Compound, Symmetry, Method, Co orbital moment for magnetization along the a axis [Bohr magnetons]
Co3Ge, Pm-3m, r2SCAN + spin-orbit coupling, 0.062